| crystal | theory | remark | vibrational thermal conductivity at 300 K [W/(m K)] |
|---|---|---|---|
| amorphous Fe59B35Ga6 | r²SCAN | a learned potential made the glass; this method failed its lab check | 0.82 |
| amorphous Fe66B24Ta10 | r²SCAN | a learned potential made the glass; this method failed its lab check | 0.65 |
| amorphous Fe69Ta16C10B5 | r²SCAN | a learned potential made the glass; this method failed its lab check | 0.62 |
| glassy Co0.64B0.27P0.09 | r²SCAN | a learned potential made the glass; this method failed its lab check | 0.85 |
| glassy Fe0.66B0.26Ga0.08 | r²SCAN | a learned potential made the glass; this method failed its lab check | 0.87 |
| glassy Fe0.67B0.27Ta0.06 | r²SCAN | a learned potential made the glass; this method failed its lab check | 0.73 |